Simulation summary

HSE run on As2CsRu2 in I4/mmm, neutral ruthenium-on-arsenic antisite defect (Ru_As), 25-atom supercell finished: density of electronic states g(E) within roughly 0.4 eV on either side of the Fermi level = 0.366 states/eV per atom
r2SCAN+SOC run on In2Pt3 in P6_3/mmc, lead-on-indium substitution (Pb_In) (site 2 of 3), 1-in-16 replacement finished: density of electronic states g(E) within roughly 0.4 eV on either side of the Fermi level = 0.235 states/eV per atom
r²SCAN run on Ag4Ti in Immm finished: density of electronic states g(E) within roughly 0.4 eV on either side of the Fermi level = 0.537 states/eV per atom, Voigt–Reuss–Hill shear modulus = 37.77 GPa, E_VRH = 102.0 GPa, νH = 0.350, isotropic aggregate VP = 4.180 km/s, transverse wave speed cT in a polycrystalline solid = 2.006 km/s
HSE run on CoFe6Mn3Ni6 in I4mm finished: density of electronic states g(E) within roughly 0.4 eV on either side of the Fermi level = 0.281 states/eV per atom, spin polarisation in the vicinity of the Fermi level = -35.08 %, largest local spin magnetic moment μ_spin = 3.790 Bohr magnetons
HSE run on AuBr3ClK2 in Amm2 (remark: doubtful: a missing or small moment may come from starting with too little spin, or none) finished: density of electronic states g(E) within roughly 0.4 eV on either side of the Fermi level = 0.302 states/eV per atom
HSE run on L12 trinickel aluminide, lithium-on-aluminum substitution (Li_Al), 1-in-8 replacement finished: density of electronic states g(E) within roughly 0.4 eV on either side of the Fermi level = 0.243 states/eV per atom, spin polarisation in the vicinity of the Fermi level = -16.06 %, net magnetic moment of the simulation cell (spin only) = 9.711 Bohr magnetons, largest local spin magnetic moment μ_spin = 0.547 Bohr magnetons
r²SCAN run on PdPtTi10 in C2/m finished: density of electronic states g(E) within roughly 0.4 eV on either side of the Fermi level = 1.284 states/eV per atom, Voigt–Reuss–Hill shear modulus = 42.64 GPa, E_VRH = 115.7 GPa, νH = 0.357, isotropic aggregate VP = 5.396 km/s, transverse wave speed cT in a polycrystalline solid = 2.547 km/s
GGA-PBEsol run on O6SnV2 in P-31m, ferromagnetic (11-20) sheets with alternating magnetization finished: density of electronic states g(E) within roughly 0.4 eV on either side of the Fermi level = 0.359 states/eV per atom, largest local spin magnetic moment μ_spin = 0.000 Bohr magnetons, energy difference E − EFM (reference initialized as FM) = -41.99 meV per V atom
r²SCAN run on Al3CoNiRu in P-3m1, P-3m1 atomic arrangement with 100% mixed pairs finished: density of electronic states g(E) within roughly 0.4 eV on either side of the Fermi level = 0.409 states/eV per atom, energy relative to the ordered P3m1 structure = -1.086 meV/atom
AM05 run on Ag2PbS3 in Cmc2_1, lattice fixed to that of Ag2GeS3 finished: density of electronic states g(E) within roughly 0.4 eV on either side of the Fermi level = 0.623 states/eV per atom
GGA-PBEsol run on C6Cr23 in Fm-3m, cadmium-on-chromium substitution (Cd_Cr) (4-fold site), 1-in-23 replacement finished: density of electronic states g(E) within roughly 0.4 eV on either side of the Fermi level = 0.871 states/eV per atom
DFT-LDA run on Ca2GeZn3 in Pmc2_1 finished: density of electronic states g(E) within roughly 0.4 eV on either side of the Fermi level = 0.367 states/eV per atom
r²SCAN run on Ni6PdSi4 in P3m1, lattice fixed to that of PdNi6Ge4 finished: density of electronic states g(E) within roughly 0.4 eV on either side of the Fermi level = 0.536 states/eV per atom
WC run on Cu4NbPd in F-43m finished: density of electronic states g(E) within roughly 0.4 eV on either side of the Fermi level = 0.538 states/eV per atom
r2SCAN+rVV10 run on MoWRhCo in Pmmm, 2 + 2 superlattice (remark: doubtful: differences from other cells or methods may come from unequal k-meshes, smearings or other settings) finished: density of electronic states g(E) within roughly 0.4 eV on either side of the Fermi level = 0.659 states/eV per atom
r²SCAN run on Cu5Co7 in P3m1 finished: density of electronic states g(E) within roughly 0.4 eV on either side of the Fermi level = 0.612 states/eV per atom, spin polarisation in the vicinity of the Fermi level = -56.55 %, largest local spin magnetic moment μ_spin = 1.921 Bohr magnetons